With DFT (r2SCAN), we obtain for Bi2Te2O5(TeO3)2 (P21/c) an electron density-of-states effective mass of 2.41 m₀, a hole DOS mass of 5.57 m₀, a minimum interband spacing to the next-higher band over near-edge electron states of 0.00 eV, a lightest principal electron mass of 0.81 m₀, a largest principal value of the conduction-band effective mass tensor of 5.76 m₀ and an energy separation between the CBM and the opposite-spin conduction band edge of 0.00 eV.
With r2SCAN+U, we obtain for triclinic Mn<sub>2</sub>Ti<sub>3</sub>V(PO<sub>4</sub>)<sub>6</sub> (P1) a convex hull distance ΔE<sub>hull</sub> of 0.0 meV atom⁻¹ and a density of 3.25 g/cm^3.
With hybrid DFT (HSE06), we obtain for a configurationally random alloy of (Ag<sub>0.25</sub>Cu<sub>0.75</sub>)<sub>2</sub>ZnSiS<sub>4</sub> (Pc) a calculated energy band gap of 2.98 eV.
Calculations on BaY2O4 (Pnma) with DFT (r2SCAN) yield a shear modulus of 63.6 GPa, an E of 163 GPa, a Poisson's ratio of 0.28, a density of 5.77 g/cm^3, a K of 123 GPa and an elastic anisotropy index Aᵁ of 0.11. When BaY2O4 (Pnma) is measured, the Young's modulus is 108 GPa (orthorhombic).
Calculations on triclinic C<sub>14</sub>H<sub>17</sub>IO<sub>3</sub> (P-1) with r2SCAN+rVV10 yield an electron effective mass of 12.00 m₀.
Calculations on C<sub>O</sub>-Ti<sub>Zr</sub> in monoclinic zirconia with hybrid DFT (HSE06) (remark: the host may rearrange around C_O–Ti_Zr(+6); C_O–Ti_Zr(+6) may not be converged) yield a magnetic moment (q = +6) of 0 Bohr magnetons.
Calculations on Am6MoO12 (R-3) with hybrid DFT (HSE06) yield a calculated energy band gap of 1.08 eV.
Calculations on Cs3RbZn2Cl8 (P-3m1) with r2SCAN+rVV10 yield an average Bader volume per Cs atom of 41.6 Å³, an average Bader volume per Rb atom of 24.9 Å³, an average Bader volume per Zn atom of 12.5 Å³ and an average Bader volume per Cl atom of 37.1 Å³.
Calculations on F<sub>O</sub>-F<sub>O</sub> in tetragonal tin monoxide with hybrid DFT (HSE06) yield a complex binding energy ((F<sub>O</sub>-F<sub>O</sub>)<sup>2+</sup> formed from F<sub>O</sub><sup>+</sup> + F<sub>O</sub><sup>+</sup>, positive means attraction) of -0.14 eV.
With r2SCAN + spin-orbit coupling, we obtain for orthorhombic AgCuIn<sub>2</sub>Sn<sub>2</sub>S<sub>8</sub> (Imm2) (remark: The undoped crystal's own electrons and holes change the coefficient by 10 μV/K or more up to 10¹⁸ per cm³ at 600 K and up to 10¹⁹ at 900 K, and the second set's often at heavier doping and lower temperature too. Those values, of which some even have their sign reversed, hang on the gap, and on giving electrons and holes the same relaxation time. r2SCAN usually makes a gap too narrow. HSE06 gives these bands a gap of 1.38 eV) a σ/τ at zero doping and T = 600 K of 0.0082 ×10¹⁸ per Ω m s and a σ/τ at zero doping and T = 900 K of 0.15 ×10¹⁸ per Ω m s.
Calculations on ZrSiO4 (I41/amd) with SCAN yield a shear modulus (isotropic average) of 103 GPa, a polycrystalline elastic modulus E of 269 GPa, a polycrystalline Poisson's ratio ν of 0.303, an elastic tensor component C<sub>11</sub> of 423 GPa, an elastic tensor component C<sub>12</sub> of 66.2 GPa and an elastic tensor component C<sub>13</sub> of 154 GPa. As measured, it has a shear modulus of 109 GPa (zircon, single crystal, 298 K, isotropic average, nonmetamict), a Young's modulus of 195 GPa (zircon, 298 K), a Poisson's ratio of 0.25 (zircon, 298 K), a C11 of 424.4 GPa (zircon), a C12 of 70.3 GPa (zircon, single crystal, nonmetamict) and a C13 of 150.2 GPa (zircon).
Calculations on rhombohedral Sn<sub>7</sub>S<sub>2</sub>Se<sub>2</sub>Te<sub>3</sub> (R-3m) (under biaxial strain of -1.2% in the (0001) plane) with DFT (r2SCAN) yield a strain along the (0001) plane normal of 1.335 %.